Simulation summary

Task: estimate the r²SCAN result for InGaSnO5 (indium gallium tin oxide) in P2/m, monoclinic.
Answer: elastic stiffness C46 -2.2 GPa

Q: What does r²SCAN give for CaLaAg3 intermetallic in Cmcm, orthorhombic?
A: The elastic stiffness C44 is 15.7 GPa, the elastic stiffness C55 is 19.8 GPa and the elastic stiffness C66 is 13.3 GPa.

Q: What does r2SCAN+rVV10 give for anti-Ruddlesden–Popper Ba4As2O in I4/mmm?
A: The elastic stiffness C11 is 91.1 GPa, the elastic stiffness C12 is 20.7 GPa, the elastic stiffness C13 is 24.0 GPa, the elastic stiffness C33 is 79.3 GPa, the elastic stiffness C44 is 19.7 GPa and the elastic stiffness C66 is 22.4 GPa.

Task: estimate the r2SCAN+rVV10 result for Ba2SnTe2S2 in P21/m, monoclinic.
Answer: elastic stiffness C46 -2.0 GPa

Q: What does r2SCAN+rVV10 give for BaAu2GeSe2S2 in C2, monoclinic?
A: The elastic stiffness C11 is 54.1 GPa, the elastic stiffness C12 is 29.7 GPa, the elastic stiffness C13 is 30.5 GPa, the elastic stiffness C22 is 38.8 GPa, the elastic stiffness C23 is 32.2 GPa and the elastic stiffness C33 is 62.4 GPa.

Task: estimate the r2SCAN+U result for MgV3O8 (magnesium vanadium oxide) in C2/c, monoclinic.
Answer: elastic stiffness C11 192 GPa, elastic stiffness C12 110 GPa, elastic stiffness C13 69.5 GPa, elastic stiffness C22 191 GPa, elastic stiffness C23 60.3 GPa and elastic stiffness C33 135 GPa

Q: What does r²SCAN give for Sr3Mg7Sn4 intermetallic in C2/m, monoclinic?
A: The elastic stiffness C46 is -4.4 GPa.

Task: estimate the r²SCAN result for LaRh2Bi2 intermetallic in P21/m, monoclinic (remark: elastically unstable).
Answer: elastic stiffness C46 -8.0 GPa

Q: What does r²SCAN give for Cu2ZnF8 (copper zinc fluoride) in P21/c, monoclinic?
A: The elastic stiffness C11 is 91.1 GPa, the elastic stiffness C12 is 22.9 GPa, the elastic stiffness C13 is 45.1 GPa, the elastic stiffness C22 is 49.7 GPa, the elastic stiffness C23 is 26.6 GPa and the elastic stiffness C33 is 111 GPa.

Q: What does r²SCAN give for La3Mg2Sn4 intermetallic in C2/m, monoclinic?
A: The elastic stiffness C44 is 30.7 GPa, the elastic stiffness C55 is 24.0 GPa, the elastic stiffness C66 is 50.5 GPa, the elastic stiffness C15 is 3.2 GPa, the elastic stiffness C25 is 2.9 GPa and the elastic stiffness C35 is -7.4 GPa.

Task: estimate the r²SCAN result for HfNb2Fe intermetallic in Cmcm, orthorhombic.
Answer: elastic stiffness C11 249 GPa, elastic stiffness C12 100 GPa, elastic stiffness C13 107 GPa, elastic stiffness C22 219 GPa, elastic stiffness C23 135 GPa and elastic stiffness C33 226 GPa

Q: What does r²SCAN give for YSc2HfRh4 intermetallic in R-3m, rhombohedral?
A: The elastic stiffness C11 is 205 GPa, the elastic stiffness C12 is 130 GPa, the elastic stiffness C13 is 112 GPa, the elastic stiffness C33 is 195 GPa, the elastic stiffness C44 is 25.3 GPa and the elastic stiffness C14 is -19.2 GPa.

Task: estimate the r²SCAN result for Ba5Ho8Zn4O21 (barium holmium zinc oxide) in I4/m, tetragonal.
Answer: elastic stiffness C16 6.8 GPa

Q: What does r²SCAN give for pyrochlore Ho2Ru2O7?
A: The elastic stiffness C11 is 352 GPa, the elastic stiffness C12 is 146 GPa and the elastic stiffness C44 is 96.4 GPa.

Q: What does r2SCAN+rVV10 give for C4H8Br4STe in P-1, triclinic?
A: The elastic stiffness C24 is -0.6 GPa, the elastic stiffness C25 is -1.0 GPa, the elastic stiffness C26 is 2.1 GPa, the elastic stiffness C34 is 3.3 GPa, the elastic stiffness C35 is -0.9 GPa and the elastic stiffness C36 is 0.4 GPa.

Q: What does r²SCAN give for HgZn3S4 (mercury zinc sulfide) in Pmn21, orthorhombic?
A: The elastic stiffness C44 is 24.4 GPa, the elastic stiffness C55 is 24.5 GPa and the elastic stiffness C66 is 27.4 GPa.

Q: What does r2SCAN+rVV10 give for Eu3In2P4 (europium indium phosphide) in Pnnm, orthorhombic?
A: The elastic stiffness C44 is 55.9 GPa, the elastic stiffness C55 is 42.8 GPa and the elastic stiffness C66 is 27.0 GPa.

Q: What does r²SCAN give for ScMgZn10 intermetallic in Pmmm, orthorhombic?
A: The elastic stiffness C44 is 35.4 GPa, the elastic stiffness C55 is 44.0 GPa and the elastic stiffness C66 is 54.3 GPa.

Task: estimate the r2SCAN+U result for Li2MgMn3O8 in P4332.
Answer: elastic stiffness C11 210 GPa, elastic stiffness C12 93.8 GPa and elastic stiffness C44 96.1 GPa

Q: What does r2SCAN+U give for Sr2La2Cu3FeO10 in Pbam, orthorhombic?
A: The elastic stiffness C44 is 78.3 GPa, the elastic stiffness C55 is 83.3 GPa and the elastic stiffness C66 is 73.4 GPa.

Q: What does r²SCAN give for Hf4PS5 in C2/m, monoclinic?
A: The elastic stiffness C46 is -12.3 GPa.

Task: estimate the r²SCAN result for Nb2CAs MAX phase in P63/mmc.
Answer: elastic stiffness C11 350 GPa, elastic stiffness C12 120 GPa, elastic stiffness C13 160 GPa, elastic stiffness C33 374 GPa and elastic stiffness C44 171 GPa

Task: estimate the r²SCAN result for Hf4Mn3Ru intermetallic in P4/mmm, tetragonal.
Answer: elastic stiffness C11 304 GPa, elastic stiffness C12 64.6 GPa, elastic stiffness C13 89.0 GPa, elastic stiffness C33 218 GPa, elastic stiffness C44 64.7 GPa and elastic stiffness C66 61.3 GPa

Q: What does r²SCAN give for YMg3Ru intermetallic in P21/m, monoclinic (remark: elastically unstable)?
A: The elastic stiffness C44 is -1.5 GPa, the elastic stiffness C55 is 9.9 GPa, the elastic stiffness C66 is 29.7 GPa, the elastic stiffness C15 is 11.8 GPa, the elastic stiffness C25 is -0.8 GPa and the elastic stiffness C35 is -5.4 GPa.